Computed values

formula & space group & system & functional & result \\
\hline
orthorhombic copper metagermanate & - & double counting: following, bands: r2scan, kelvin: 600 & r²SCAN+DMFT at 600 K & magnetic ions' share of the states at the poorer edge of the gap by DMFT, taken as 0 if there is no gap or a wide band sets it 47 % \\
CaCoN & P4$_{2}$/mmc & double counting: fixed, bands: r2scan, kelvin: 600 & r²SCAN+DMFT at 600 K with a fixed double counting & magnetic ions' share of the states at the poorer edge of the gap by DMFT, taken as 0 if there is no gap or a wide band sets it 0.00 % \\
Mn$_{2}$NbSi & Fm$\bar{3}$m & u: 8.4, j: 1.03, double counting: fixed, bands: r2scan, kelvin: 600 & r²SCAN+DMFT at 600 K with U = 8.4 eV, J = 1.03 eV and a fixed double counting & magnetic ions' share of the states at the poorer edge of the gap by DMFT, taken as 0 if there is no gap or a wide band sets it 0.00 % \\
MnFeIn2 & P4/mmm & - & PBEsol+DMFT at 600 K with a fixed double counting & magnetic ions' share of the states at the poorer edge of the gap by DMFT, taken as 0 if there is no gap or a wide band sets it 0.00 %; mean lasting moment of the Mn atoms by DMFT 3.41 μB \\
SrLa$_{4}$Ni$_{2}$N$_{5}$ & I4/mmm & double counting: fixed, bands: pbesol, kelvin: 600 & PBEsol+DMFT at 600 K with a fixed double counting & magnetic ions' share of the states at the poorer edge of the gap by DMFT, taken as 0 if there is no gap or a wide band sets it 0.00 % \\
MnTi3C4 & Pm-3m & double counting: fixed, bands: r2scan, kelvin: 600 & r²SCAN+DMFT at 600 K with a fixed double counting & magnetic ions' share of the states at the poorer edge of the gap by DMFT, taken as 0 if there is no gap or a wide band sets it 0.00 % \\
V$_{3}$GaN & Cmcm & - & PBEsol+DMFT at 600 K & magnetic ions' share of the states at the poorer edge of the gap by DMFT, taken as 0 if there is no gap or a wide band sets it 0.00 % \\
Co$_{2}$Rh & I4/mmm & - & r²SCAN+DMFT at 600 K with a fixed double counting & magnetic ions' share of the states at the poorer edge of the gap by DMFT, taken as 0 if there is no gap or a wide band sets it 0.00 % \\
Mn2Co3Si & Cmmm & - & PBEsol+DMFT at 600 K with a fixed double counting & magnetic ions' share of the states at the poorer edge of the gap by DMFT, taken as 0 if there is no gap or a wide band sets it 0.00 %; mean lasting moment of the Mn atoms by DMFT 3.36 μB \\
Nb2Mn & P42/mnm & double counting: fixed, bands: r2scan, kelvin: 600 & r²SCAN+DMFT at 600 K with a fixed double counting & magnetic ions' share of the states at the poorer edge of the gap by DMFT, taken as 0 if there is no gap or a wide band sets it 0.00 % \\
Zr$_{3}$MnRuAlO & F$\bar{4}$3m & double counting: fixed, bands: pbesol, kelvin: 600 & PBEsol+DMFT at 600 K with a fixed double counting & magnetic ions' share of the states at the poorer edge of the gap by DMFT, taken as 0 if there is no gap or a wide band sets it 0.00 % \\
Co$_{7}$H & R$\bar{3}$m & double counting: fixed, kelvin: 600 & PBEsol+DMFT at 600 K with a fixed double counting & magnetic ions' share of the states at the poorer edge of the gap by DMFT, taken as 0 if there is no gap or a wide band sets it 0.00 % \\
orthorhombic dimanganese boride & - & - & r²SCAN+DMFT at 600 K with a fixed double counting & magnetic ions' share of the states at the poorer edge of the gap by DMFT, taken as 0 if there is no gap or a wide band sets it 0.00 % \\
Cr3S4-type FeTi$_{2}$S$_{4}$ & C2/m & - & PBEsol+DMFT at 600 K with a fixed double counting & magnetic ions' share of the states at the poorer edge of the gap by DMFT, taken as 0 if there is no gap or a wide band sets it 0.00 %; mean lasting moment of the Fe atoms by DMFT 2.73 μB \\
ZrCo4Cd & F-43m & double counting: fixed, bands: pbesol, kelvin: 600 & PBEsol+DMFT at 600 K with a fixed double counting & magnetic ions' share of the states at the poorer edge of the gap by DMFT, taken as 0 if there is no gap or a wide band sets it 0.00 % \\
Mn$_{4}$Fe$_{2}$Ga$_{3}$ & P$\bar{3}$m1 & - & r²SCAN+DMFT at 600 K with a fixed double counting & magnetic ions' share of the states at the poorer edge of the gap by DMFT, taken as 0 if there is no gap or a wide band sets it 0.00 %; mean lasting moment of the Fe atoms by DMFT 1.97 μB \\
MnCr2C & Pnma & double counting: fixed, bands: pbesol, kelvin: 600 & PBEsol+DMFT at 600 K with a fixed double counting & magnetic ions' share of the states at the poorer edge of the gap by DMFT, taken as 0 if there is no gap or a wide band sets it 0.00 % \\
Ti$_{3}$Se$_{4}$ & P6$_{3}$/m & double counting: fixed, bands: r2scan, kelvin: 600 & r²SCAN+DMFT at 600 K with a fixed double counting & magnetic ions' share of the states at the poorer edge of the gap by DMFT, taken as 0 if there is no gap or a wide band sets it 0.00 % \\
Ti5VC6 & C2/m & - & PBEsol+DMFT at 600 K with a fixed double counting & magnetic ions' share of the states at the poorer edge of the gap by DMFT, taken as 0 if there is no gap or a wide band sets it 0.00 % \\
CaNiPd$_{2}$ & P4/mmm & double counting: fixed, bands: r2scan, kelvin: 600 & r²SCAN+DMFT at 600 K with a fixed double counting & magnetic ions' share of the states at the poorer edge of the gap by DMFT, taken as 0 if there is no gap or a wide band sets it 0.00 % \\
vanadium(II) oxide & Pmmn & double counting: following, bands: pbesol, kelvin: 600 & PBEsol+DMFT at 600 K & magnetic ions' share of the states at the poorer edge of the gap by DMFT, taken as 0 if there is no gap or a wide band sets it 92 % \\
NiPd$_{3}$Se & P2$_{1}$ & double counting: fixed, bands: pbesol, kelvin: 600 & PBEsol+DMFT at 600 K with a fixed double counting & magnetic ions' share of the states at the poorer edge of the gap by DMFT, taken as 0 if there is no gap or a wide band sets it 0.00 % \\
Sr$_{7}$LaGe$_{2}$V$_{6}$O$_{24}$ & R$\bar{3}$m & double counting: following, bands: r2scan, kelvin: 600 & r²SCAN+DMFT at 600 K & magnetic ions' share of the states at the poorer edge of the gap by DMFT, taken as 0 if there is no gap or a wide band sets it 0.00 % \\
copper(II) metasilicate & Pmma & double counting: following, bands: r2scan, kelvin: 600 & r²SCAN+DMFT at 600 K & magnetic ions' share of the states at the poorer edge of the gap by DMFT, taken as 0 if there is no gap or a wide band sets it 57 % \\